## Ni3IrZn4 in #123
r2SCAN results
unit cell volume (8 atoms): 96.64 Å³

## Ti2CdSi in Pmmm
PBE results
unit cell volume: 66.76 Å³
number of formula units Z: 1

## 9R elemental lithium
PBE results
unit cell volume (hexagonal axes): 182.7 Å³
number of atoms in the cell: 9

## Sr2PdAg in P4/mmm
PBEsol results
unit cell volume: 106.0 Å³
number of atoms in the cell: 4

## AuSn2 in #205
r2SCAN results
unit cell volume: 301.7 Å³
number of formula units Z: 4

## Fr3GaO3 in #12
r2SCAN+rVV10 results
unit-cell volume: 686.0 Å³
number of atoms in the cell: 28

## CdZnBi4 in #22
PBE results
volume of the unit cell: 808.8 Å³
number of formula units Z: 4

## TaNb2Mo in Immm
r2SCAN+SOC results
unit cell volume (8 atoms): 138.5 Å³

## TaMo in Cmmm
PBE results
unit cell volume (4 atoms): 67.60 Å³

## TiFe4Ir in #216
MACE-MPA-0 (machine-learned potential) results
unit cell volume: 307.8 Å³
number of atoms in the cell: 24

## Mg3Y3RhSi2 in #189
GAM results
volume of the conventional unit cell (Z = 1): 186.7 Å³

## L12 PtCu3
HSE06 results
conventional cell volume: 51.21 Å³
number of atoms in the cell: 4
volume per atom: 12.80 Å³

## B3AlN3As in #8
N12 results
conventional cell volume: 135.9 Å³
number of atoms in the cell: 16

## Sr2Br2ClI in #156
r2SCAN results
unit-cell volume (6 atoms): 281.1 Å³

## ZrWSSe3 in P3m1
GFN1-xTB (tight binding) results
volume of the unit cell (Z = 1): 124.7 Å³
volume per atom: 20.78 Å³

## Zr2AlN in #194
r2SCAN results
cell volume: 131.3 Å³
number of atoms in the cell: 8

## NiCu in #221
EAM (force field) results
cell volume V (Z = 1): 24.21 Å³
volume per atom: 12.10 Å³

## Cs3Rb3Au2Ge8 in #25
LDA results
volume of the conventional unit cell (16 atoms): 512.7 Å³
volume per atom: 32.04 Å³

## Fr4HfTe4 in #42
PBEsol results
cell volume (36 atoms): 1838 Å³

## BaAu2O2 in I41/amd
r2SCAN results
cell volume V (Z = 4): 382.8 Å³
volume per atom: 19.14 Å³

## C10H4Cl2N4Te4 in #14
HSE06+D3 results
unit cell volume (48 atoms): 786.1 Å³

## Pb3Ge3S2Se2Te2 in #8
optB88-vdW results
volume of the conventional unit cell (Z = 2): 684.6 Å³

## SbGaB2N4 in #38
MS2 results
unit-cell volume (16 atoms): 155.5 Å³
volume per atom: 9.717 Å³

## ZnHg3Te4 in #160
LDA results
unit cell volume (hexagonal axes, 24 atoms): 774.3 Å³
volume per atom: 32.26 Å³

## Li4Sr4As3P in Pm
r2SCAN results
cell volume: 274.0 Å³
number of formula units Z: 1

## SnSi4Ge5 in #8
PET-OMat-S (machine-learned potential) results
unit cell volume: 465.8 Å³
number of atoms in the cell: 20

## Co2AgAl2 in #8
EAM (force field) results
remark: doubtful: it relaxed to a cell whose proportions differ from the given one's by over 8%
unit-cell volume: 144.9 Å³
number of formula units Z: 2

## In5GaP6 in #115
PET-MAD-S 1.6+D3(BJ) (machine-learned potential) results
volume of the conventional unit cell: 292.8 Å³
number of formula units Z: 1

## TiSi4C5 in I-4
PET-OMAD-S (machine-learned potential) results
volume of the unit cell: 218.2 Å³
number of atoms in the cell: 20
volume per atom: 10.91 Å³

## Cs2Al2Sb2S in C2/m
r2SCAN results
unit cell volume (Z = 2): 479.8 Å³

## YAsO3 in #160
MACE-MPA-0 (machine-learned potential) results
volume of the conventional unit cell (hexagonal axes, Z = 3): 269.3 Å³

## K2Er4Cu4S9 in #12
r2SCAN results
unit-cell volume (Z = 2): 788.5 Å³